Simulation summary

monoclinic Li5SbO5 (No. 12) was studied in r²SCAN, where its unit cell volume (Z = 2) equals 212.5 Å³.
Within SevenNet-0 (machine-learned potential), tetragonal IrCr7 (No. 139) is found to have a unit-cell volume (16 atoms) of 193.9 Å³.